Calculated properties

SrAgBeF5 (Cmcm) was studied in DFT (r2SCAN), where its density-of-states mass of conduction electrons equals 0.69 m₀, its electron effective density of states (Nc) at 300 K equals 1.4e+19 cm^-3, its gap to the next-higher conduction band equals 2.38 eV, its hole effective mass equals 4.8 m₀, its valence band DOS mass equals 9.8 m₀ and its VB effective density of states at 300 K equals 7.7e+20 cm^-3.